Simulation summary

Calculations on orthorhombic copper germanium telluride (Imm2) with r²SCAN yield a work of adhesion on sapphire(0001) (r2SCAN) of 0.30 J m-2 and a Wad/W_coh on α-Al2O3(0001) (r2SCAN) of 0.45.